Calculated properties

[r2SCAN+rVV10] Li2CeNdSe4 (space group P2/m, No. 10): net magnetic moment excluding Nd 4f moments = 0.00 μB per formula unit